Calculated properties

DFT (r2SCAN) run on hexagonal VTa4N5 (P63/mmc) finished: volume of the unit cell = 208.6 Å³, number of formula units Z = 2
hybrid DFT (HSE06) run on monoclinic AlIn4N3As2 (Cm) finished: volume of the unit cell (Z = 2) = 367.6 Å³, volume per atom = 18.38 Å³
DFT (r2SCAN) run on hexagonal MgS (P63mc) finished: volume of the unit cell = 271.0 Å³, number of formula units Z = 6, volume per atom = 22.58 Å³
DFT-PBE run on B2 RuNb finished: volume of the unit cell (2 atoms) = 32.14 Å³, volume per atom = 16.07 Å³
PBE+U run on orthorhombic Cd4PdGd (Cmcm) finished: volume of the unit cell = 556.6 Å³, number of formula units Z = 4, volume per atom = 23.19 Å³
DFT (r2SCAN) run on Sr2Ca2As2O (Imm2) finished: volume of the unit cell = 352.1 Å³, number of atoms in the cell = 14
CHGNet 0.3.0 (machine-learned potential) run on 4H-Mn2SrBaO6 (remark: not the ground state) finished: volume of the unit cell = 258.5 Å³, number of atoms in the cell = 20
PET-OMat-S (machine-learned potential) run on orthorhombic PtSi finished: volume of the unit cell (Z = 4) = 122.5 Å³, volume per atom = 15.31 Å³
DFT (r2SCAN) run on Fe5Co4Al (P4/m) finished: volume of the unit cell = 114.0 Å³, number of atoms in the cell = 10, volume per atom = 11.40 Å³
hybrid DFT (HSE06) run on monoclinic Al4GaInSb2As4 (Cm) finished: volume of the unit cell (Z = 2) = 619.1 Å³
DFT (r2SCAN) run on Y17MnGa5HfO36 (Cm) finished: volume of the unit cell = 1577 Å³, number of formula units Z = 2, volume per atom = 13.14 Å³
r2SCAN+rVV10 run on tetragonal Zn6Cu4PtPd (I4/mmm) finished: volume of the unit cell (24 atoms) = 307.8 Å³
DFT-PBEsol run on tetragonal CrP (I41md) finished: volume of the unit cell = 95.14 Å³, number of formula units Z = 4
DFT (r2SCAN) run on body-centered cubic Mo finished: volume of the unit cell (2 atoms) = 31.27 Å³, volume per atom = 15.63 Å³
DFT (r2SCAN) run on monoclinic LuYSi2O7 (C2) finished: volume of the unit cell = 281.9 Å³, number of atoms in the cell = 22
DFT (r2SCAN) run on cubic SnCoFeTi (F-43m) finished: volume of the unit cell = 224.6 Å³, number of formula units Z = 4